r²SCAN predicts that CdN16Y7Zr8 in P-1 has a volume of the unit cell (32 atoms) of 419.8 Å³ and a volume per atom of 13.12 Å³.
r²SCAN predicts that B3InN4 in Cm has a volume of the unit cell (16 atoms) of 139.0 Å³ and a volume per atom of 8.686 Å³.
r2SCAN+rVV10 predicts that Ba3SrCa2W2O12 in Pm has a volume of the unit cell of 289.2 Å³ and a number of atoms in the cell of 20.
GGA-PBEsol predicts that HfSi4Zr3 in Pm has a volume of the unit cell of 137.0 Å³ and a number of atoms in the cell of 8.